DFT results

| Crystal | Symmetry | Case | experiment | Functional | Remark | Result |
|---|---|---|---|---|---|---|
| Sc6FeGe2 | P-62m | - | - | DFT-r2SCAN | - | plasma frequency 1.52 eV; rms Fermi velocity 2.21 ×10⁵ m/s; resistivity times mean free path 51.7 ×10⁻¹⁶ Ω m²; lowest plasma frequency 1.09 eV; highest plasma frequency 2.12 eV; resistivity times mean free path along best axis 29.9 ×10⁻¹⁶ Ω m² |
| Ca2Cs2Si3O9 | Pc | - | - | DFT-r2SCAN | - | hole mass (at 5° from a) 12 m_e; hole mass (along b) 29 m_e |
| In2Ti2O7 | C2/m | O vacancy, site 2c at 0 0 0.5 | - | r2SCAN with HSE06 band edges | further charges may be stable | transition level above valence band (+2/0) 3.72 eV; transition level below conduction band (+2/0) 1.14 eV |
| Ti4Co3CaO12 | Im-3 | - | - | r2SCAN+U | - | density 4.82 g/cm³; energy above competing phases 34 meV/atom |
| Ir2TiMg | Fm-3m | - | - | DFT-r2SCAN | - | strongest Raman line 171 cm-1 |
| Rb3KCu2As2 | Pm | on the lattice of Rb3KCu2P2 | - | DFT-r2SCAN | - | mean electron effective mass 0.42 electron masses |
| tetragonal BaO2 | I4/mmm | - | a = 3.815, c = 6.851 Å (tetragonal CaC2 type, 298 K), density 5.43 g/cm³ (tetragonal) | DFT-r2SCAN | - | lattice constant a 3.810 Å; density 5.648 g/cm³; mean distance to the nearest neighbour 1.883 Å; longest distance from Ba to its first shell of neighbours 2.794 Å |
| Al(100)/SrO(100) stack, fit 2 | - | - | - | r2SCAN+rVV10 | - | shortest distance across 1.80 Å; interface dipole 2.92 eV |
| CoMn3AsP3 | Pm | - | - | DFT-HSE06 | - | calculated band gap 0.00 eV |
| AgCsC2 | P4/mmm | - | - | rev-vdW-DF2 | - | elastic constant C33 227.7 GPa; elastic constant C44 1.23 GPa; Poisson's ratio (Hill average) 0.302 |
| WNbB2 | Amm2 | - | - | r2SCAN+rVV10 | - | shear modulus 212 GPa; Young's modulus 520 GPa |
| ReTi2S3Se3 | Cm | - | - | DFT-HSE06 | - | calculated band gap 0.00 eV |